CsC2AsH6Se2 (space group C2/c, no. 15) by r2SCAN meta-GGA (remark: elastically unstable) → D_calc 2.96 g/cc
AgInCr4Se8 (space group F-43m) by r2SCAN and HSE06 (remark: signs depend on the cell's orientation) → piezoelectric modulus e14 -0.02 C/m2
Co3Ni (space group Pm-3m) by r2SCAN meta-GGA → bulk modulus K 214 GPa
MgCrSi2O6 (space group Pbca, no. 61) by r2SCAN+U → Cr quadrupolar coupling magnitude 16.8 MHz, highest nuclear quadrupole resonance frequency of chromium 8.82 MHz
AuSb2O6 (space group P21/c, no. 14) by HSE06 hybrid DFT → average electron effective mass 0.34 m_e
HfNbRuZn (space group I4/mmm, no. 139), shear strain of +1.12% between the [001] and [110] directions by DFT (PBEsol) (remark: without LO-TO splitting) → highest optical phonon frequency at Γ 217 1/cm
Sr6YGa(BO3)6 (space group R-3, no. 148), temperature: 300 K by r2SCAN meta-GGA → κ_L along a in a single 100 nm grain 1.7 W m⁻¹ K⁻¹, lattice thermal conductivity along the b axis within a single 100 nm grain 1.7 W m⁻¹ K⁻¹, lattice thermal conductivity along the c axis within a single 100 nm grain 1.9 W m⁻¹ K⁻¹
LaPt2In (space group P63/mmc, no. 194) by r2SCAN meta-GGA → CIELAB lightness L* 73, a* (CIELAB colour) 6, b* 2, C* value in CIELAB color space 7